Calculated properties

With r2SCAN, we obtain for tetragonal LaLu5Os2Rh2 [P4/mmm, no. 123] a mean atomic volume of 22 Å³ per atom.